Task: estimate the r2SCAN result for Fe2 Ge3 in Pcca, No. 54.
Answer: volume per atom 14.0 Å3/atom

Task: estimate the r²SCAN+rVV10 result for a self-trapped electron in C1 Cs1 N1 Se1 in Pnma, No. 62.
Answer: stabilisation energy of the self-trapped state 1.35 eV, energy level below the conduction band minimum 3.63 eV and energy cost of the lattice distortion 2.28 eV

Q: What does HSE06 give for Hf1 Ni1 O3 in R3c, No. 161?
A: The volume per atom is 11.2 Å3/atom.

Task: estimate the r2SCAN result for CaLa3Zn2 in P4/mmm.
Answer: mean net atomic charge of La from Bader analysis 0.68 e and mean net atomic charge of Zn from Bader analysis -1.33 e

Q: What does r²SCAN + spin-orbit coupling give for Bi2 F1 O4 Y1 in P4/mmm, No. 123?
A: The undoped a-axis Seebeck coefficient at 900 K is -714 μV/K and the undoped c-axis Seebeck coefficient at 900 K is -55 μV/K.

Q: What does r²SCAN shifted to the HSE06 gap give for Cl1 F1 Yb1 in P4/nmm, No. 129?
A: The direct optical absorption onset E<sub>onset</sub> at 1 μm⁻¹ is 3.30 eV, the calculated E<sub>onset</sub> − E<sub>g</sub> is 0.07 eV, the direct optical absorption onset E<sub>onset</sub> at 10 μm⁻¹ is 4.61 eV, the direct optical absorption coefficient α at λ = 589 nm is 0.00 per μm and the ideal solar cell efficiency for a 0.5 μm thick absorber with direct absorption only is 2.2 %.

Q: What does r²SCAN+rVV10 give for Cr1 Cu1 Mg1 Te3 in C2/m, No. 12?
A: The crystallographic density D<sub>x</sub> is 5.98 g/cm³, the energy above the convex hull of competing phases is 125 meV/atom, the atomization energy per atom is 3.31 eV per atom and the N(E<sub>F</sub>) is 0.32 per eV per atom.

Q: What does r²SCAN+rVV10 give for C<sub>2</sub>H<sub>10</sub>ClN<sub>2</sub>O<sub>2</sub>P in P2<sub>1</sub>, No. 4?
A: The effective mass of electrons is 1.50 m₀.

Q: What does PBEsol give for As substituting for Pt in CuAu-type NiPt (1 in 16)?
A: The N(E) within ~0.4 eV of E<sub>F</sub> is 1.502 states/eV per atom, the spin polarisation near the Fermi level is -29.51 %, the net μ<sub>spin</sub> per cell is 13.27 μB and the highest spin magnetic moment among all atomic sites is 0.643 μB.

Task: estimate the r2SCAN result for Ga1 Pd4 Sc5 in P4/mmm, No. 123.
Answer: ω<sub>p</sub> 5.11 eV, √⟨v_F²⟩ 5.53 ×10⁵ m/s, ρλ 11.0 ×10⁻¹⁶ Ω m², lowest Drude plasma frequency 4.21 eV, highest plasma frequency ω<sub>p</sub> in any direction 5.51 eV and ρλ along the most favorable axis 9.77 ×10⁻¹⁶ Ω m²

Task: estimate the HSE06 result for C at an interstitial site in Al<sub>28.57</sub>Mg<sub>14.29</sub>O<sub>57.14</sub> glass (at.%) (mean over sites) (remark: this method failed its lab check; a learned potential made the glass).
Answer: acceptor ionization energy (0/−) 3.49 eV, (0/−) acceptor level below the conduction band 1.68 eV, (−/2−) double acceptor level above the valence band 4.37 eV, (−/2−) double acceptor level below the conduction band 0.81 eV, (2−/3−) triple acceptor level above the valence band 4.21 eV and (2−/3−) triple acceptor level below the conduction band 0.96 eV

Task: estimate the r²SCAN+U result for O9 Sc2 V4 in C2/c, No. 15.
Answer: largest atomic magnetic moment 1.52 μB, saturation magnetic polarisation J<sub>s</sub> 0.00 T and ferromagnetic stabilization energy relative to the lowest competing magnetic order -14.6 meV per magnetic atom

Q: What does r2SCAN give for Pd3CuTe in P21/m?
A: The interband part of Im ε(ω) at a photon energy of 3 eV is 10 and the interband part of Im ε(ω) at a photon energy of 5 eV is 6.3.

Q: What does r2SCAN give for Bi2 Cl1 Gd1 O4 in P4/mmm, No. 123 (at 300 K)?
A: The median group velocity of heat-carrying phonons along the direction of highest thermal conductivity is 1.9 km s⁻¹ and the median lifetime of heat-carrying phonons along the direction of highest thermal conductivity is 11 ps.

Q: What does HISS give for the (001) surface of NiTi2O5 in Cmcm (14.8 Å film)?
A: The surface electron affinity (EA) is 2.67 eV.

Q: What does r2SCAN give for Ag2 Au1 Ba2 in C2/m, No. 12?
A: The DOS(E<sub>F</sub>) (with SOC) is 0.59 per eV per atom.

Q: What does r2SCAN give for Cd1 Mg1 Se2 in R3m, No. 160?
A: The powder d<sub>eff</sub> is 10.6 pm/V, the maximum second-order NLO coefficient d for co-polarized fundamental and SH waves is 14.7 pm/V and the nonlinear optical Miller delta δ<sub>M</sub> is 0.142 pm/V.

Task: estimate the r²SCAN+rVV10 result for the F-43m GaAs(110)/I-43m Li<sub>3</sub>NbO<sub>4</sub>(110) interface.
Answer: ideal work of separation 0.58 J m-2, shortest interatomic distance across the interface 1.99 Å and interface dipole 1.27 eV

Q: What does r²SCAN+rVV10 give for Cs1 I4 K1 Sn1 in I4mm, No. 107?
A: The mean net atomic charge of Cs from Bader analysis is 0.85 e, the mean net atomic charge of K from Bader analysis is 0.88 e, the mean net atomic charge of Sn from Bader analysis is 0.95 e and the mean net atomic charge of I from Bader analysis is -0.67 e.

Task: estimate the r²SCAN+rVV10 result for Au1 Fr1 Te3 U1 in Cmcm, No. 63.
Answer: E above hull 0.0 meV/atom and crystallographic density D<sub>x</sub> 8.01 g/cm³

Q: What does r2SCAN give for Li3TeS3Br in R3m?
A: The electric field gradient V<sub>zz</sub> at S is 21.7 ×10²¹ V/m², the S-site field-gradient asymmetry parameter is 0.08, the S quadrupolar coupling magnitude is 36.4 MHz, the position of the highest-frequency peak in the sulfur NQR spectrum is 18.2 MHz, the electric field gradient V<sub>zz</sub> at Br is -4.45 ×10²¹ V/m² and the Br-site field-gradient asymmetry parameter is 0.00.

Task: estimate the Boltzmann equation in r²SCAN+U result for Au2 Ge1 Ni1 O4 in P2/m, No. 10 (remark: without scattering by spins).
Answer: r2SCAN+U Boltzmann-transport phonon thermal conductivity anisotropy factor (highest/lowest direction) at room temperature 1.62, lattice thermal conductivity along the least conductive direction at room temperature (BTE, r2SCAN+U) 14.72 W/m·K and average lattice thermal conductivity at room temperature (r2SCAN+U) 19.16 W/m·K

Q: What does HSE06 + spin-orbit coupling give for holes in La1 O12 Y7 in C2/c, No. 15?
A: The 900 K Seebeck coefficient when doped to 1e+18 carriers per cubic centimeter is 831 μV/K, the 900 K Seebeck coefficient when doped to 1e+19 carriers per cubic centimeter is 632 μV/K, the 900 K Seebeck coefficient when doped to 1e+20 carriers per cubic centimeter is 434 μV/K and the 900 K Seebeck coefficient when doped to 1e+21 carriers per cubic centimeter is 235 μV/K.

Q: What does PBEsol give for Al4 As5 Ga1 in I-4, No. 82?
A: The directionally averaged hole effective mass (harmonic mean) is 0.204 m₀, the Voigt–Reuss–Hill shear modulus is 40.04 GPa, the Young's modulus (Voigt–Reuss–Hill average) is 101.3 GPa, the Poisson's ratio (Hill) is 0.265 and the empirically estimated Vickers hardness is 6.047 GPa.

Task: estimate the r²SCAN with HSE06 band edges result for Zr on Sc's site in YSc5N6 in C2/m (site 4h at 0 0.17 0.5) (remark: further charges may be stable; Its formation energy is below zero at every Fermi level, so either the crystal takes up this defect in bulk, or a competing phase that would limit it isn't listed).
Answer: (+/0) donor level above the valence band 0.95 eV and donor ionization energy (+/0) 0.00 eV

Q: What does r²SCAN with HSE06 band edges give for a Mo interstitial in orthorhombic Lu<sub>2</sub>Mo<sub>3</sub>O<sub>12</sub>?
A: The acceptor ionization energy (0/−) is 5.40 eV and the (0/−) acceptor level below the conduction band is 0.08 eV.

Task: estimate the r²SCAN+U result for Na2SrNpBr8 in P2/m.
Answer: nearest-neighbour Np–Br distance 2.77 Å, nearest-neighbour Na–Br distance 2.85 Å and nearest-neighbour Sr–Br distance 2.93 Å

Task: estimate the r²SCAN+rVV10 result for Y8SiTe4S3 in R-3m.
Answer: Y 4d orbital occupancy per atom 2.2, Si 3p orbital occupancy per atom 3.2, band center ε_3p − E<sub>F</sub> of occupied Si states -2.21 eV, Te 5s orbital occupancy per atom 1.6, band center ε_5s − E<sub>F</sub> of occupied Te states -12.44 eV and Te 5p orbital occupancy per atom 4.6

Task: estimate the r²SCAN+rVV10 result for Ge1 Mo1 O2 in C2/m, No. 12.
Answer: Voigt–Reuss–Hill shear modulus 80.35 GPa, Young's modulus (Voigt–Reuss–Hill average) 206.4 GPa, Γ-point frequency of the computational cell's topmost phonon branch 588.8 cm⁻¹, Poisson's ratio (Hill) 0.284, polycrystalline longitudinal elastic wave velocity v<sub>l</sub> 6.090 km s⁻¹ and polycrystalline transverse sound velocity 3.343 km s⁻¹

Task: estimate the LDA result for Ge1 La2 Ni2 P1 in P-6m2, No. 187.
Answer: calculated band gap 0.00 eV

Task: estimate the r2SCAN result for CrFeAlB2 in Amm2.
Answer: interband part of Im ε(ω) at a photon energy of 0.5 eV 37, interband part of Im ε(ω) at a photon energy of 0.75 eV 27, interband part of Im ε(ω) at a photon energy of 1 eV 19, interband part of Im ε(ω) at a photon energy of 1.25 eV 20, interband part of Im ε(ω) at a photon energy of 1.5 eV 24 and interband part of Im ε(ω) at a photon energy of 2 eV 19

Q: What does r2SCAN give for Cu2 Li1 Na1 O4 in Cm, No. 8?
A: The electron effective mass along [010] is 0.61 m₀ and the effective electron mass in the a direction is 0.99 m₀.